Computed values

Task: estimate the r²SCAN+U result for chromium dioxide (C2/m) (metal: Li, role: cathode, start: crystal).
Answer: capacity for lithium uptake on discharge to 1.5 V 319 mAh/g and ΔV/V$_0$ after Li uptake to a lower cutoff of 1.5 V 19 %